First-principles data

We ran r²SCAN on Lu2PtSi in Amm2 and found that its plasma frequency ωp is 3.29 eV, its Fermi velocity vF (rms) is 3.90 ×10⁵ m/s, its product of resistivity and mean free path is 19.0 ×10⁻¹⁶ Ω m², its ħω_p,min is 2.14 eV, its highest plasma frequency ωp in any direction is 4.40 eV and its electrical resistivity times electron mean free path (ρ·λ) for transport along the best axis is 11.4 ×10⁻¹⁶ Ω m².